GGA-PBEsol predicts that Hf$_{3}$Sn (No. 194) has a volume of the conventional unit cell (Z = 2) of 167.4 Å³.
GGA-PBEsol predicts that Pd2GeSi (P21/m) has a volume of the conventional unit cell of 121.6 Å³ and a number of formula units Z of 2.
GGA-PBE gives CsYNi4As4 (C2/m) a volume of the conventional unit cell (Z = 2) of 429.0 Å³ and a volume per atom of 21.45 Å³.
r2SCAN+rVV10 predicts that Li$_{4}$Sr$_{3}$Mg$_{2}$Sb$_{2}$S$_{4}$ (No. 164) has a volume of the conventional unit cell of 357.9 Å³ and a number of atoms in the cell of 15.
SCAN+rVV10 predicts that V$_{2}$Se (No. 129) has a volume of the conventional unit cell (Z = 2) of 93.96 Å³.
revPBE gives hcp Cu (P63/mmc) a volume of the conventional unit cell (2 atoms) of 24.49 Å³.
r2SCAN+U predicts that CaMn$_{3}$V$_{4}$O$_{12}$ (No. 12) has a volume of the conventional unit cell of 406.0 Å³ and a number of formula units Z of 2.
r2SCAN-L gives YNi$_{2}$In (No. 166) a volume of the conventional unit cell (hexagonal axes, Z = 3) of 216.5 Å³.
r²SCAN predicts that Sc3RhZn2 (P4/mmm) has a volume of the conventional unit cell of 107.0 Å³ and a number of atoms in the cell of 6.
r²SCAN predicts that LaIr$_{6}$Si$_{4}$ (No. 187) has a volume of the conventional unit cell of 165.1 Å³, a number of atoms in the cell of 11 and a volume per atom of 15.01 Å³.
PW91 predicts that Cu$_{3}$Ga (No. 194) has a volume of the conventional unit cell of 101.6 Å³ and a number of atoms in the cell of 8.
r²SCAN gives uranium(VI) oxide (No. 47) a volume of the conventional unit cell (Z = 5) of 366.6 Å³ and a volume per atom of 18.33 Å³.